Cs2AgVS4 (space group Fddd)
functional: GGA-PBEsol
cell volume (Z = 8): 1913 Å³

Y2Te2S (space group Pnma)
functional: r2SCAN+rVV10
cell volume: 541.8 Å³
number of atoms in the cell: 20

lithium aluminum diselenide (space group Fdd2)
functional: LDA
cell volume (Z = 8): 709.5 Å³

tungsten(IV) selenide (space group P6_3/mmc)
functional: HSE06+D3
cell volume: 113.6 Å³
number of atoms in the cell: 6

FeB-type MnB (space group Pnma)
functional: r2SCAN+D3
cell volume (Z = 4): 65.84 Å³
volume per atom: 8.230 Å³

NbTiSe4 (space group Cmmm)
functional: GGA-PBEsol
cell volume (12 atoms): 267.7 Å³

InNb6S8 (space group P-3)
functional: r²SCAN
cell volume: 275.4 Å³
number of formula units Z: 1

AmGe2VO7 (space group C2)
functional: r2SCAN+U
cell volume (22 atoms): 283.8 Å³

SiGe (space group P-6m2)
functional: MACE-MPA-0 (machine-learned potential)
cell volume (4 atoms): 87.35 Å³
volume per atom: 21.84 Å³

PtCdF6 (space group R-3)
functional: GGA-PBEsol
cell volume (hexagonal axes, 24 atoms): 333.5 Å³
volume per atom: 13.90 Å³

V3Te2Se4 (space group Cm)
functional: r2SCAN+D3(BJ)
cell volume (Z = 2): 382.7 Å³

WHfS2Te2 (space group P-6m2)
functional: rev-vdW-DF2
cell volume: 135.7 Å³
number of formula units Z: 1

rocksalt sodium bromide
functional: GGA-PBE
cell volume (8 atoms): 220.0 Å³

Cs2GaNpBr6 (space group C2/m)
functional: r2SCAN+rVV10
cell volume: 771.0 Å³
number of formula units Z: 2

CsRb2V2F9 (space group P6_3/mmc)
functional: PBE+U
cell volume: 521.1 Å³
number of atoms in the cell: 28

BaSrGa2Sn2 (space group P4mm)
functional: r²SCAN
cell volume: 185.7 Å³
number of atoms in the cell: 6

MoBr3Cl (space group C2/m)
functional: r2SCAN+U+rVV10
cell volume: 558.8 Å³
number of formula units Z: 4

Rb2SrBeI4Br2 (space group Cmc2_1)
functional: r²SCAN
cell volume: 1683 Å³
number of formula units Z: 4

L12 Fe3Ni
functional: EAM (force field)
cell volume (Z = 1): 42.22 Å³

LaLuO3 (space group R-3)
functional: HSE06
cell volume (hexagonal axes): 467.8 Å³
number of atoms in the cell: 30

CuZnHgBSe4 (space group I-4)
functional: HSE06
cell volume: 337.4 Å³
number of atoms in the cell: 16

Sr2CoAlO5 (space group Ima2)
functional: r²SCAN
cell volume: 466.6 Å³
number of formula units Z: 4

copper(II) titanate (space group P-1)
functional: GGA-PBEsol
cell volume: 104.6 Å³
number of formula units Z: 2
volume per atom: 10.46 Å³

Ti3Au2Ga (space group P4/mmm)
functional: optB88-vdW
cell volume: 99.09 Å³
number of atoms in the cell: 6